First-principles data

crystal	symmetry	theory	plasma energy [eV]	Fermi-surface rms average of v$_{F}$ [×10⁵ m/s]	bulk resistivity × electron mean free path [×10⁻¹⁶ Ω m²]	ω$_{p}$,min [eV]	ħω_p (max) [eV]	product of bulk resistivity and mean free path (ρ$_{0λ}$) along the optimal axis [×10⁻¹⁶ Ω m²]
Ca$_{3}$PdGa$_{3}$	C2/m, no. 12	r2SCAN meta-GGA	2.68	3.52	26.4	1.93	3.43	17.2